DFT results

Ag1 Au2 Ga1 Sr1 (space group I-4m2) by r2SCAN meta-GGA → interband ε2 (0.5 eV) 65, interband ε2 (0.75 eV) 55, interband ε2 (1 eV) 37, interband ε2 (1.25 eV) 27, interband ε2 (1.5 eV) 19, interband ε2 (2 eV) 12
elpasolite Cs₂KInF₆ (space group Fm-3m) by r2SCAN meta-GGA → nearest neighbours (In–F) 2.08 Å, nearest neighbours (K–F) 2.55 Å, nearest neighbours (Cs–F) 3.28 Å
Gd1 Ru1 Si1 (space group P4/nmm) by r2SCAN meta-GGA → interband ε2 (0.5 eV) 27, interband ε2 (0.75 eV) 29, interband ε2 (1 eV) 23, interband ε2 (1.25 eV) 21, interband ε2 (1.5 eV) 17, interband ε2 (2 eV) 15
Cl8 Cs1 Rb2 Zr1 (space group P2/m) by r2SCAN+rVV10 shifted to the HSE06 gap → onset of direct absorption at 10 per μm 1.82 eV, efficiency of an ideal solar cell 0.5 μm thick by direct absorption 25.0 %
Nb4CAs2 (space group Pbam) by r2SCAN meta-GGA → mean interband ε2 from 800 to 2500 nm 39
ordered PbCdS₁.₅Te₀.₅ (space group Cm) by r2SCAN meta-GGA (remark: doubtful: this method may have relaxed the cell to another structure than the given one) → lowest optical phonon at the zone centre (negative if imaginary) 32.58 cm⁻¹
La6SeCl8 (space group R-3) by r2SCAN+rVV10 → permittivity at 633 nm (ε1) 2.3, permittivity at 633 nm (ε2) 8.9
C5 Cu1 N6 O1 Os1 (space group I4mm) by r2SCAN meta-GGA → net moment 0.1 μB per atom
BaRuAl4 (space group Pmma) by r2SCAN meta-GGA → resistivity times mean free path along worst axis 42.8 ×10⁻¹⁶ Ω m²
Ag1 Cu2 Nb1 Se4 (space group P-42m), substitutional F impurity at the Se site (FSe) by r2SCAN+rVV10 with HSE06 band edges → zero phonon line (hole capture at charge 0) 1.28 eV, relaxation energy (hole capture at charge 0) 0.24 eV, mean phonon energy (hole capture at charge 0) 23 meV, lower bound on the Huang Rhys factor (hole capture at charge 0) 10.4, classical barrier to nonradiative capture (hole capture at charge 0) 1.10 eV, emission peak if radiative (hole capture at charge 0) 1.04 eV
Mn1 Pd1 Se4 Ti1 (space group Cm) by r2SCAN meta-GGA → resistivity times mean free path along worst axis 36.7 ×10⁻¹⁶ Ω m², spin polarisation of current 13 %
film of fcc Ag (110) on hexagonal BeO (10-10) by r2SCAN+rVV10 (remark: this method failed a lab check: work of separation) → work of separation 0.653 J/m²
KGdMnSe3 (space group Cmcm) by r2SCAN+rVV10 → energy of formation -1.6 eV per atom
ordered Ba₀.₈Sr₀.₂Zn (space group P4/mmm) by r2SCAN meta-GGA → interband ε2 (0.5 eV) 42, interband ε2 (0.75 eV) 32, interband ε2 (1 eV) 27, interband ε2 (1.25 eV) 16, interband ε2 (1.5 eV) 11, interband ε2 (2 eV) 12
Ag1 F5 Ge1 (space group C2/c) by r2SCAN meta-GGA → rms displacement along one axis at 298 K (Ag) 0.140 Å, rms displacement along one axis at 298 K (Ge) 0.111 Å, rms displacement along one axis at 298 K (F) 0.150 Å
Al1 Ba2 Mg6 (space group C2/m) by r2SCAN meta-GGA → plasma frequency 3.33 eV, rms Fermi velocity 4.74 ×10⁵ m/s, resistivity times mean free path 22.6 ×10⁻¹⁶ Ω m², lowest plasma frequency 3.23 eV, highest plasma frequency 3.49 eV, resistivity times mean free path along best axis 20.3 ×10⁻¹⁶ Ω m²